PtDySb [F-43m, #216]; r2SCAN with HSE06 band edges; p-type Fermi-level pinning energy relative to the valence band maximum: -1.41 eV; n-type pinning energy below the conduction band minimum: -0.58 eV
BiSbTe3 [P2/m, #10]; r2SCAN+rVV10 with HSE06 band edges; p-type Fermi-level pinning energy relative to the valence band maximum: -0.31 eV; n-type pinning energy below the conduction band minimum: 0.11 eV
SnHgCu2Se3S [Cm, #8]; r2SCAN with HSE06 band edges; p-type Fermi-level pinning energy relative to the valence band maximum: 0.13 eV; n-type pinning energy below the conduction band minimum: -0.20 eV
Li2CN2 (lithium carbodiimide) [I4/mmm, #139]; r2SCAN with HSE06 band edges; p-type Fermi-level pinning energy relative to the valence band maximum: 1.43 eV; n-type pinning energy below the conduction band minimum: -0.01 eV
La2SiO4Se [Pbcm, #57]; r2SCAN with HSE06 band edges (remark: only lower bounds); p-type Fermi-level pinning energy relative to the valence band maximum: -0.13 eV; n-type pinning energy below the conduction band minimum: 1.23 eV
Rb2ZnH4 [Pnma]; r2SCAN with HSE06 band edges; p-type Fermi-level pinning energy relative to the valence band maximum: 2.93 eV; n-type pinning energy below the conduction band minimum: 0.56 eV